Calculated properties

Crystal  Symmetry  Functional  Absorption of a small sphere in water (400 to 700 nm) [μm²/μm³]  Absorption of a small sphere in water (700 to 1350 nm) [μm²/μm³]
La3Pd  Pnma, orthorhombic  r2SCAN  22  3.8
Y4ZnSe3  I4/mmm, tetragonal  r2SCAN  25  9.4